1. ZnSnSbP (space group Cc, #9): r2SCAN with spin–orbit coupling (remark: The undoped crystal's own electrons and holes change the coefficient by 10 μV/K or more up to 10¹⁸ per cm³ at 600 K and up to 10¹⁹ at 900 K, and the second set's often at heavier doping and lower temperature too. Those values hang on the gap, and on giving electrons and holes the same relaxation time. r2SCAN usually makes a gap too narrow. HSE06 gives these bands a gap of 0.91 eV) undoped Seebeck coefficient (best conducting, 300 K) -54 μV/K, undoped Seebeck coefficient (best conducting, 600 K) -38 μV/K, undoped Seebeck coefficient (best conducting, 900 K) -37 μV/K, undoped Seebeck coefficient (second, 300 K) -641 μV/K, undoped Seebeck coefficient (second, 600 K) -346 μV/K, undoped Seebeck coefficient (second, 900 K) -237 μV/K
2. TlCuSnTe$_{3}$ (space group P2$_{1}$/m, #11): r2SCAN+rVV10 mean Bader basin volume (Tl) 30.7 Å³, mean Bader basin volume (Cu) 14.5 Å³, mean Bader basin volume (Sn) 21.2 Å³, mean Bader basin volume (Te) 37.9 Å³
3. AcSeCl (space group Pnma): r2SCAN+rVV10 shifted to the HSE06 gap refractive index at long wavelengths 2.34, electronic permittivity 5.45, refractive index at 589 nm 2.44, birefringence at long wavelengths 0.059, birefringence at 589 nm 0.076, onset of direct absorption at 1 per μm 3.24 eV
4. LiClO$_{4}$·H$_{2}$O (space group C2/c, #15): r²SCAN electrons per atom (filled shells, H 1s) 0.4, band centre from the valence band top (filled shells, H 1s) -6.32 eV, electrons per atom (filled shells, Cl 3p) 1.4, band centre from the valence band top (filled shells, Cl 3p) -7.24 eV, electrons per atom (filled shells, O 2p) 4.8, band centre from the valence band top (filled shells, O 2p) -2.80 eV
5. Na$_{2}$HgSnS$_{3}$Te (space group Cm, #8), lattice parameters set to Ag$_{2}$HgSnS$_{3}$Te values: GGA-PBEsol calculated band gap 0.76 eV
6. BaFeSi4O10 (space group P4/ncc): AM05, Reuss's bound, as under hydrostatic pressure bulk modulus 80 GPa; vs expt.: bulk modulus 62 GPa (gillespite I (tetragonal), single crystal, isothermal, static compression)
7. ordered Cd$_{0.75}$Zn$_{0.25}$Te (space group P-43m, #215), In-on-Cd substitution: r2SCAN+rVV10 with HSE06 band edges transition level above valence band (+1/0) 1.70 eV, transition level below conduction band (+1/0) 0.01 eV
8. RbZnUTe3 (space group P21/m): r2SCAN+rVV10 site moments (U) 2.76 μB